formula; symmetry; functional; result
Pt2PdSc; P4/mmm; r2SCAN meta-GGA; "unscreened plasma energy of free electrons 4.81 eV; least unscreened plasma energy over polarisations 4.45 eV; lowest plasmon 11.20 eV; sunlight absorbed by an opaque piece 42 %; daylight through a 10 nm film 10 %; width of hyperbolic range 0.00 eV"
Ir2W; Cmcm; r2SCAN meta-GGA; "unscreened plasma energy of free electrons 5.50 eV; least unscreened plasma energy over polarisations 5.03 eV; lowest plasmon 14.31 eV; sunlight absorbed by an opaque piece 34 %; daylight through a 10 nm film 13 %; width of hyperbolic range 0.00 eV"
MnMoTi2; P4/mmm; r2SCAN meta-GGA; "unscreened plasma energy of free electrons 3.74 eV; least unscreened plasma energy over polarisations 1.89 eV; lowest plasmon 13.96 eV; plasmonic quality −ε1/ε2 at 633 nm 0.13; sunlight absorbed by an opaque piece 39 %; daylight through a 10 nm film 20 %"
BaSrAgAu; Amm2; r2SCAN meta-GGA; "unscreened plasma energy of free electrons 3.76 eV; least unscreened plasma energy over polarisations 3.00 eV; lowest plasmon 7.61 eV; plasmonic quality −ε1/ε2 at 633 nm 0.54; sunlight absorbed by an opaque piece 43 %; daylight through a 10 nm film 47 %"
Al7Au3Sc; R-3c; r2SCAN meta-GGA; "unscreened plasma energy of free electrons 3.56 eV; least unscreened plasma energy over polarisations 2.38 eV; lowest plasmon 15.57 eV; sunlight absorbed by an opaque piece 43 %; daylight through a 10 nm film 15 %; width of hyperbolic range 0.00 eV"
Ir2FeMn; P4/mmm; r2SCAN meta-GGA; "unscreened plasma energy of free electrons 4.49 eV; least unscreened plasma energy over polarisations 3.91 eV; sunlight absorbed by an opaque piece 36 %; daylight through a 10 nm film 7 %; width of hyperbolic range 0.00 eV; mean interband ε2 from 800 to 2500 nm 38"
Ca2Ge3; Cmcm; r2SCAN meta-GGA; "unscreened plasma energy of free electrons 3.51 eV; least unscreened plasma energy over polarisations 2.60 eV; lowest plasmon 13.63 eV; plasmonic quality −ε1/ε2 at 633 nm 0.11; sunlight absorbed by an opaque piece 51 %; daylight through a 10 nm film 36 %"
La2CuGe3; P-6m2; r2SCAN meta-GGA; "unscreened plasma energy of free electrons 3.68 eV; least unscreened plasma energy over polarisations 1.36 eV; lowest plasmon 13.65 eV; plasmonic quality −ε1/ε2 at 633 nm 0.04; sunlight absorbed by an opaque piece 45 %; daylight through a 10 nm film 24 %"
Mo4V5Ti2; C2/m; r2SCAN meta-GGA; "unscreened plasma energy of free electrons 5.14 eV; least unscreened plasma energy over polarisations 4.24 eV; lowest plasmon 10.97 eV; plasmonic quality −ε1/ε2 at 633 nm 0.12; sunlight absorbed by an opaque piece 34 %; daylight through a 10 nm film 16 %"
Ti5Ir4Ga; P4/mmm; r2SCAN meta-GGA; "unscreened plasma energy of free electrons 4.89 eV; least unscreened plasma energy over polarisations 3.05 eV; lowest plasmon 12.73 eV; sunlight absorbed by an opaque piece 40 %; daylight through a 10 nm film 25 %; width of hyperbolic range 0.00 eV"
Sn4GaAg3Sr2; P-4m2; r2SCAN meta-GGA; "unscreened plasma energy of free electrons 4.55 eV; least unscreened plasma energy over polarisations 1.77 eV; lowest plasmon 11.89 eV; sunlight absorbed by an opaque piece 42 %; daylight through a 10 nm film 25 %; width of hyperbolic range 0.00 eV"
TaTiB2; Amm2; r2SCAN meta-GGA; "unscreened plasma energy of free electrons 4.99 eV; least unscreened plasma energy over polarisations 3.81 eV; lowest plasmon 22.02 eV; sunlight absorbed by an opaque piece 47 %; daylight through a 10 nm film 24 %; width of hyperbolic range 0.00 eV"
Hf3GeCN; P-3m1; r2SCAN meta-GGA; "unscreened plasma energy of free electrons 4.16 eV; least unscreened plasma energy over polarisations 3.89 eV; lowest plasmon 19.81 eV; plasmonic quality −ε1/ε2 at 633 nm 0.17; sunlight absorbed by an opaque piece 39 %; daylight through a 10 nm film 22 %"
Sn2AlZnAs4; I-42m; r²SCAN+rVV10; "unscreened plasma energy of free electrons 3.52 eV; least unscreened plasma energy over polarisations 3.21 eV; lowest plasmon 1.22 eV; width of clear window above plasmon 0.00 eV; sunlight absorbed by an opaque piece 65 %; daylight through a 10 nm film 52 %"
Sn3In3Mg; R-3; r2SCAN meta-GGA; "unscreened plasma energy of free electrons 6.16 eV; lowest plasmon 12.08 eV; plasmonic quality −ε1/ε2 at 633 nm 1.8; sunlight absorbed by an opaque piece 12 %; daylight through a 10 nm film 12 %; width of hyperbolic range 0.00 eV"
SnNi5S2; I4/mmm; r²SCAN+rVV10; "unscreened plasma energy of free electrons 3.11 eV; least unscreened plasma energy over polarisations 0.72 eV; lowest plasmon 10.40 eV; plasmonic quality −ε1/ε2 at 633 nm 0.27; sunlight absorbed by an opaque piece 41 %; daylight through a 10 nm film 26 %"